First-principles data

compound, symmetry, theory, bulk resistivity times mean free path along the axis where the product is largest [×10⁻¹⁶ Ω m²]
VPdAu2, P21/m, r2SCAN meta-GGA, 33.3
CaPd6Au5, Immm, r2SCAN meta-GGA, 20.1